Co2HfGa (space group P4/mmm) / HSE06 (remark: doubtful: the cell and its end members may not have kept one structure) / mixing energy relative to CoGa and CoHf in the Pm-3m structure: 188.2 meV atom⁻¹